DFT results

Ca6Sn2NF(110) slab (space group Fm-3m, #225)
functional: r²SCAN
E_surf: 0.91 J/m^2

2H delafossite CuAlO2(10-10) slab, film 9.9 angstroms in thickness
functional: BEEF-vdW
remark: doubtful: it includes the strain energy of another functional's geometry
E_surf: 0.95 J/m^2

KNa3Ta4Si8O28 (space group P1), (100) surface
functional: r²SCAN
E_surf: 1.16 J/m^2

Cs30CdGe32 (space group P2), (100) surface
functional: r²SCAN
remark: perhaps lowered by a distortion
E_surf: 0.21 J/m^2